DFT results

Q: What does r2SCAN give for Hf4CuSi4 in C2/m?
A: The Im ε_inter at ħω = 0.5 eV is 21, the Im ε_inter at ħω = 0.75 eV is 29, the Im ε_inter at ħω = 1 eV is 33, the Im ε_inter at ħω = 1.25 eV is 31, the Im ε_inter at ħω = 1.5 eV is 24 and the Im ε_inter at ħω = 2 eV is 20.

Task: estimate the r²SCAN + spin-orbit coupling result for FePd2Ag in P4/mmm.
Answer: magnetocrystalline anisotropy constant -1.05 MJ/m³, magnetocrystalline energy -0.39 meV per magnetic atom and μ₀M_spin 0.76 T

Task: estimate the r2SCAN result for BaC8 in Cmmm, no. 65 (no spin).
Answer: volume 12.4 Å3/atom

Q: What does r2SCAN give for Bi2In5SbSnTe in P1, no. 1?
A: The volume is 37.1 Å3/atom.

Task: estimate the r2SCAN result for O3OsRb in P6_3/mmc, no. 194.
Answer: O quadrupolar coupling constant CQ (absolute value) 2.67 MHz and highest O NQR frequency 0.760 MHz

Task: estimate the r²SCAN+U+rVV10 result for Cl6CrCsTl in P312, no. 149.
Answer: valence-band hole effective mass within the ab plane 17 m0 and hole mass parallel to the c-axis 50 m0

Q: What does r2SCAN give for In2La2Mg in C2/m, no. 12?
A: The total magnetic moment per atom is 0.10 μ_B/atom.

Task: estimate the r2SCAN result for Cu7Ga4 in Pmm2, no. 25 (no spin).
Answer: volume 13.1 Å3/atom

Q: What does r2SCAN give for RuS6V3 in P-1, no. 2?
A: The Ru local moment is -0.07 Bohr magnetons.

Q: What does HSE06 give for Be on Ga's site next to Be on Ga's site in β-Ga2O3 in C2/m?
A: The net spin moment at charge 0 is 0 Bohr magnetons, the net spin moment at charge -1 is 1 Bohr magnetons and the net spin moment at charge -2 is 0 Bohr magnetons.

Q: What does r²SCAN+U give for Sc2Ti4O9 in Cc?
A: The ratio of bulk to shear moduli (K/G) is 2.50, the compressional wave velocity is 8.35 km s⁻¹, the shear sound velocity is 4.27 km s⁻¹, the Debye sound velocity vD is 4.78 km s⁻¹, the ΘD is 637 K and the κph,min is 1.9 W m⁻¹ K⁻¹.

Task: estimate the r2SCAN result for a chemically disordered alloy of ScVxAs1−xO4 (x = 0.5) in I4_1/amd, no. 141.
Answer: ΔHf -2.81 eV atom⁻¹

Q: What does r2SCAN give for PSeYZr in R3m, no. 160?
A: The zz component of the P electric-field-gradient tensor in its principal axis system is 0.33 ×10²¹ V/m², the EFG asymmetry parameter η at the P site is 0.00, the zz component of the Se electric-field-gradient tensor in its principal axis system is 1.96 ×10²¹ V/m² and the EFG asymmetry parameter η at the Se site is 0.00.

Task: estimate the PBEsol result for Ba4BiOSb in I4mm, no. 107.
Answer: reciprocal of the direction-averaged inverse hole effective mass 0.192 m0, isotropic shear modulus μ (Hill approximation) 19.17 GPa, Young's modulus (Voigt–Reuss–Hill average) 48.43 GPa, C11 64.23 GPa and C12 22.87 GPa

Task: estimate the r2SCAN result for AuGaHf4N2 in P-6m2, no. 187.
Answer: energy width ΔE of the hyperbolic window 0.00 eV and absorptive part ε2 of the interband dielectric function averaged from 800 to 2500 nm 35

Task: estimate the r2SCAN result for PtRhSr2Zn in Imm2, no. 44.
Answer: wavelength of the reflectance dip 460 nm and reflectance at the local minimum of the reflection spectrum 42 %

Q: What does r2SCAN give for Ca2Cu3PdSn4 in P-4m2, no. 115?
A: The real relative permittivity (n² − k²) at 633 nm is -10 and the Im(ε) at 633 nm is 9.5.

Q: What does r2SCAN give for YRu2Ge2B in P4/mmm?
A: The average QTAIM charge of Y is 1.74 e, the average QTAIM charge of Ru is -0.37 e, the average QTAIM charge of Ge is -0.32 e and the average QTAIM charge of B is -0.36 e.

Task: estimate the r²SCAN+rVV10 result for Se37Ge35As28 glass (remark: a learned potential made the glass; this method failed its lab check; its conductivities tend to be low).
Answer: AF thermal conductivity at 300 K 0.182 W m⁻¹ K⁻¹ and thermal diffusivity (300 K) 0.122 mm²/s

Task: estimate the r²SCAN+rVV10 result for Hf2La2O5Te2 in I4/mmm, no. 139.
Answer: 2p-projected electron count per O site in the occupied bands 4.9, DOS-weighted average of E − E_VBM over occupied O 2p states -4.83 eV, 5s-projected electron count per Te site in the occupied bands 1.7, DOS-weighted average of E − E_VBM over occupied Te 5s states -10.18 eV, 5p-projected electron count per Te site in the occupied bands 4.4 and DOS-weighted average of E − E_VBM over occupied Te 5p states -1.72 eV

Q: What does r²SCAN+rVV10 give for RaClF in P4/nmm?
A: The mn* parallel to the (001) plane is 0.45 m0 and the electron effective mass me* along the c direction is 0.92 m0.

Task: estimate the r²SCAN+rVV10 result for ScGe2InSe5 in P3m1 (on the lattice of ScGe2BiSe5).
Answer: lowest zone-center optical phonon frequency (negative if imaginary) 22.80 cm-1

Q: What does r2SCAN give for chlorine in an interstitial site at the 4H-SiC(0001)/TiC(111) interface (3.05×10¹⁴ per cm²) (remark: a lone dopant may differ; an idealized interface; this method failed its lab check on Si and Ge)?
A: The site energy of the impurity at an interstitial position inside 4H-SiC, measured from the main interface site is 5.99 eV, the energy difference, interfacial interstitial minus principal interface site is 0.00 eV and the E_rel of an interstitial in the TiC interior vs. the main interface site is 0.65 eV.

Q: What does r2SCAN give for C2HfZr in R-3m, no. 166?
A: The worst-axis ρ0λ is 29.8 ×10⁻¹⁶ Ω m².

Task: estimate the r²SCAN+rVV10 result for Cl7Ga3Zr in Cm, no. 8.
Answer: average QTAIM charge of Ga 0.76 e, average QTAIM charge of Zr 2.43 e and average QTAIM charge of Cl -0.67 e

Q: What does r2SCAN give for Sr3PtIn3Ge2 in P-62m?
A: The wavelength of the reflectance dip is 430 nm and the reflectance at the local minimum of the reflection spectrum is 44 %.

Q: What does PET-OMat-S (machine-learned potential) give for AuInSc2 in P4/mmm, no. 123?
A: The lowest zone-center optical phonon frequency (negative if imaginary) is 66.49 cm-1.

Q: What does r2SCAN give for Al4LaPt2Si in P4/nmm, no. 129?
A: The volume is 18.6 Å3/atom.

Task: estimate the r²SCAN+rVV10 result for a film of PdSe2(001) on Ge(100).
Answer: work of interfacial separation 0.71 J m-2 and minimum interfacial distance 2.59 angstrom

Q: What does HSE06 give for ReSeTe in F-43m, no. 216?
A: The calculated energy gap is 0.63 eV.

Q: What does PBEsol give for Ga2Hf6Ni in P-62m, no. 189?
A: The lowest zone-center optical phonon frequency (negative if imaginary) is 90.47 cm-1.

Task: estimate the r2SCAN result for Au2F8Mg in P2_1/c, no. 14.
Answer: effective hole mass parallel to b 1.6 m0 and mh* (7° from c) 49 m0